DFT results

Q: What does r²SCAN+U give for Li2CrP2O7 in P2_1?
A: The energy of formation is -2.48 eV/atom.

Q: What does MACE-MPA-0 (machine-learned potential) give for BaPt2Ni in R-3m?
A: The energy of formation is -0.44 eV/atom.

Q: What does r²SCAN+rVV10 give for PbSn2Br6 in R-3m?
A: The energy of formation is -0.86 eV/atom.

Q: What does r2SCAN give for TaPd in Pm-3m?
A: The energy of formation is 0.03 eV/atom.

Q: What does r2SCAN give for MnSc3N4 in Cmmm?
A: The energy of formation is -1.71 eV/atom.

Task: estimate the r²SCAN+U result for Rb3MoF8 in Cmc2_1.
Answer: energy of formation -2.94 eV/atom

Q: What does r²SCAN+U+rVV10 give for Al4Cr5Se12 in P2/m?
A: The energy of formation is -0.80 eV/atom.

Task: estimate the r2SCAN result for Ba3Pt2Sn4 in C2/m.
Answer: energy of formation -0.82 eV/atom

Q: What does vdW-DF-cx give for PbAs in P-3m1 (remark: doubtful: it includes the strain energy of another functional's geometry)?
A: The energy of formation is 0.20 eV/atom.

Task: estimate the r2SCAN result for Hf2Nb2Au in I4/mmm.
Answer: energy of formation -0.27 eV/atom

Task: estimate the LDA result for Zn2AlGaP2O2 in Pc (remark: doubtful: it includes the strain energy of another functional's geometry).
Answer: energy of formation -1.09 eV/atom

Q: What does RPA@r²SCAN give for AgAsN2 in I-42d?
A: The energy of formation is 0.50 eV/atom.